Computed values

At the r2SCAN level, Al$_2$Ti$_5$N$_3$ [R$\bar{3}$m] shows an electrons per atom (filled shells, Al 3p) of 2.3, a band centre from the Fermi level (filled shells, Al 3p) of -2.93 eV, an electrons per atom (filled shells, Ti 3d) of 2.7, a band centre from the Fermi level (filled shells, Ti 3d) of -2.72 eV, an electrons per atom (filled shells, N 2p) of 4.1 and a band centre from the Fermi level (filled shells, N 2p) of -5.54 eV. According to AM05, Zr3TaSi4 [Pm] has a density of states within about 0.2 eV of the Fermi level of 0.406 states/eV per atom. According to r2SCAN+rVV10, AmSn$_3$I$_8$ [P3m1] has a sizes of spin moments (with spin-orbit coupling, Am) of 6.51 μB and a net spin moment (with spin-orbit coupling) of 6.85 μB per formula unit. At the HSE06 + spin-orbit coupling level, the Hg$_{0.375}$Cd$_{0.625}$S$_{0.125}$Te$_{0.875}$/Hg$_{0.625}$Mg$_{0.375}$Se$_{0.3125}$Te$_{0.6875}$ interface, coherently strained to (001)-oriented CdTe shows an electron barrier from the first layer into the second of -0.060 eV, a hole barrier from the first layer into the second of 0.153 eV, a calculated first layer's gap of 0.499 eV and a calculated second layer's gap of 0.591 eV. At the HSE06 level, carbon incorporated on the phosphorus sublattice in SrGe$_2$P$_2$ [R$\bar{3}$m] (1-in-14 replacement) (remark: doubtful: it includes the strain energy of another functional's geometry) shows a substitution energy of 2.67 eV. According to r2SCAN+rVV10, P63/mmc Ti(10-10) on R-3c GaF3(10-14), fit 4 has a shortest distance across of 1.97 Å and an interface dipole of -2.91 eV. According to r2SCAN, LiGe [I4$_1$/a] has an electrons per atom (filled shells, Ge 4s) of 1.5, a band centre from the Fermi level (filled shells, Ge 4s) of -8.86 eV, an electrons per atom (filled shells, Ge 4p) of 3.1 and a band centre from the Fermi level (filled shells, Ge 4p) of -3.32 eV. According to r2SCAN+rVV10, Sr$_4$P$_2$O [Cmce] has a volume of 26.1 Å³ per atom.